Calculated properties

[r²SCAN+rVV10] C34H24Cl2O6 (space group P-1, no. 2): energy above hull = 249 meV/atom, cohesive energy = 5.27 eV/atom, density = 1.55 g/cm³
[r²SCAN+rVV10 shifted to the HSE06 gap] CuHgSeBr (space group Pmma, no. 51): refractive index at long wavelengths = 2.54, electronic permittivity = 6.46, refractive index at 589 nm = 2.94, birefringence at long wavelengths = 0.360, birefringence at 589 nm = 0.711, onset of direct absorption at 1 per μm = 2.02 eV
[r²SCAN] La2Mg3Pd2 intermetallic (space group C2/m, no. 12): electrons per atom (filled shells, La 5d) = 2.5, band centre from the Fermi level (filled shells, La 5d) = -1.76 eV, electrons per atom (filled shells, La 4f) = 0.1, band centre from the Fermi level (filled shells, La 4f) = -1.68 eV, electrons per atom (filled shells, Pd 4d) = 9.4, band centre from the Fermi level (filled shells, Pd 4d) = -3.30 eV
[r²SCAN-L] niobium tungsten boride (NbWB) (space group Cmcm, no. 63) (remark: doubtful: it includes the strain energy of another functional's geometry): formation energy = -0.51 eV/atom
[SevenNet-l3i5 (machine-learned potential)] yttrium scandium copper germanide (YScCu2Ge2) (space group P3m1, no. 156), constrained to the YScAu2Ge2 lattice: lowest optical phonon at the zone centre (negative if imaginary) = 68.91 cm⁻¹
[r²SCAN] Hf4NbIn3 intermetallic (space group P4/mmm, no. 123): permittivity at 633 nm (ε1) = 0.96, permittivity at 633 nm (ε2) = 24
[r²SCAN+U] copper cobalt oxide (CuCoO3) (space group R-3, no. 148), calculated at 300 K: lattice thermal conductivity (a) = 36 W/(m K), lattice thermal conductivity (b) = 36 W/(m K), lattice thermal conductivity (c) = 39 W/(m K)
[r²SCAN+rVV10] Gd2AsI2 (space group P-3m1, no. 164): barrier to sliding = 1.22 meV/Å²
[r²SCAN] rubidium copper palladium selenide (RbCuPdSe5) (space group P21/m, no. 11): distance to the next valence band = 0.00 eV
[r²SCAN] Gd(OH)S (space group P21/m): Neel temperature = 2.8 K, mean field temperature = 7.7 K, Curie Weiss temperature = -17 K
[r²SCAN+rVV10] InZr4Te8 (space group R-3m): reflectance (450 nm) = 28 %, reflectance (550 nm) = 30 %, reflectance (633 nm) = 42 %, reflectance (650 nm) = 44 %
[r²SCAN+rVV10 shifted to the HSE06 gap] SrH4P2O6 (space group P-1, no. 2): onset of direct absorption at 1 per μm = 8.52 eV, calculated onset above band gap = 0.10 eV, onset of direct absorption at 10 per μm = 8.69 eV, direct absorption at 589 nm = 0.00 per μm, efficiency of an ideal solar cell 0.5 μm thick by direct absorption = 0.0 %